Simulation summary

CsInSi7Te12 in P1 was studied in hybrid DFT (HSE06), where its magnetic moment per formula unit equals 0.00 μB.
Within DFT (r2SCAN), Ti2FeCo3GaGe in P3m1 is found to have a net magnetic moment per formula unit of 0.00 μB.
Within DFT (r2SCAN), Pt3Cu2Zn in #71 is found to have a magnetic moment of 0.00 μB per formula unit.
Ag2ZnCl6 in #12 was studied in r2SCAN+rVV10, where its net moment per formula unit equals 0.00 μB.
TaNiAl in #63 was studied in DFT (r2SCAN) (remark: the magnetic order is undecided), where its magnetic moment per formula unit equals 0.00 μB.
NbReO6 in #75 was studied in r2SCAN+rVV10, where its magnetic moment equals 0.00 μB per formula unit.
Within LDA (VWN)+U, Ba2LuFeO6 in #225 (remark: not the ground state) is found to have a net moment of 3.0 μB/formula unit.
Hf2MoC3 in #12 was studied in DFT (r2SCAN), where its total magnetic moment equals 0.00 μB per formula unit.